| compound | symmetry | functional | result |
|---|---|---|---|
| Ti6Fe5Ir | Cmmm | r2SCAN meta-GGA | N(EF) with SOC 0.49 per eV per atom; spin-orbit-corrected cohesive energy E_coh 5.15 eV per atom |
| Sr2InBi4 | P-4m2 | r²SCAN+rVV10 | N(EF) with SOC 0.42 per eV per atom |
| ZrTaAl6 | P4/mmm | r2SCAN meta-GGA | N(EF) with SOC 0.20 per eV per atom; spin-orbit-corrected cohesive energy E_coh 4.76 eV per atom |
| MgAg7Ga2Sn2 | Cmmm | r2SCAN meta-GGA | N(EF) with SOC 0.33 per eV per atom |
| AgAu5Ga | P4/mmm | r2SCAN meta-GGA | N(EF) with SOC 0.30 per eV per atom |
| Ti3TaC2N2 | R-3m | r2SCAN meta-GGA | N(EF) with SOC 0.35 per eV per atom; spin-orbit-corrected cohesive energy E_coh 7.19 eV per atom |
| AgInBi2 | P4/mmm | r²SCAN+rVV10 | N(EF) with SOC 0.37 per eV per atom |
| IrB3 | P6_3/mmc | r2SCAN meta-GGA | N(EF) with SOC 0.41 per eV per atom; spin-orbit-corrected cohesive energy E_coh 6.26 eV per atom |
| Pd2Au2Zn5 | P-1 | r2SCAN meta-GGA | N(EF) with SOC 0.26 per eV per atom |
| Ba2GaTe | Cmcm | r²SCAN+rVV10 | N(EF) with SOC 0.07 per eV per atom |
| La7As5Te | Cmcm | r²SCAN+rVV10 | N(EF) with SOC 0.50 per eV per atom |
| Ag4Te3 | Fd-3m | r²SCAN+rVV10 | N(EF) with SOC 0.20 per eV per atom |
| Ru2Rh3Pt3 | Immm | r2SCAN meta-GGA | N(EF) with SOC 0.98 per eV per atom; spin-orbit-corrected cohesive energy E_coh 5.46 eV per atom |
| Ba6PtAu2Zn | R3 | r2SCAN meta-GGA | N(EF) with SOC 0.66 per eV per atom |
| CaHgGe | P6_3mc | r2SCAN meta-GGA | N(EF) with SOC 0.04 per eV per atom |
| antiperovskite Sr3SnO | - | r²SCAN+rVV10 | N(EF) with SOC 0.003 per eV per atom |
| Ca3Ni2Sn4 | C2/m | r2SCAN meta-GGA | N(EF) with SOC 0.49 per eV per atom |
| CaAuBi | P6_3mc | r²SCAN+rVV10 | N(EF) with SOC 0.06 per eV per atom |
| La4Rh2I | R-3m | r²SCAN+rVV10 | N(EF) with SOC 0.84 per eV per atom |
| La4AlSn3 | Pmm2 | r2SCAN meta-GGA | N(EF) with SOC 0.52 per eV per atom |
| MgPtAu4 | C2/c | r2SCAN meta-GGA | N(EF) with SOC 0.37 per eV per atom |
| Pt3In4 | R-3m | r2SCAN meta-GGA | N(EF) with SOC 0.47 per eV per atom |
| WMoNi6 | Pmm2 | r2SCAN meta-GGA | N(EF) with SOC 0.68 per eV per atom |
| CoRhPt | I4mm | r2SCAN meta-GGA | N(EF) with SOC 0.68 per eV per atom; spin-orbit-corrected cohesive energy E_coh 5.08 eV per atom |
| Pd6Ag5Te | Immm | r2SCAN meta-GGA | N(EF) with SOC 0.30 per eV per atom |
| RbPtPb2 | Cmcm | r2SCAN meta-GGA | N(EF) with SOC 0.38 per eV per atom |
| Ba2Pd3SnSb4 | P-4m2 | r²SCAN+rVV10 | N(EF) with SOC 0.33 per eV per atom |
| Hf4GaSnC2 | P-6m2 | r2SCAN meta-GGA | N(EF) with SOC 0.27 per eV per atom |
| La2YIr | Pnma | r2SCAN meta-GGA | N(EF) with SOC 0.87 per eV per atom; spin-orbit-corrected cohesive energy E_coh 5.07 eV per atom |
| Ag7Au2In2Sn | Imm2 | r2SCAN meta-GGA | N(EF) with SOC 0.25 per eV per atom |
| Li4Sc3USe8 | R-3m | r2SCAN meta-GGA | N(EF) with SOC 0.10 per eV per atom |
| TiPd12Bi3 | P4/mmm | r2SCAN meta-GGA | N(EF) with SOC 0.68 per eV per atom |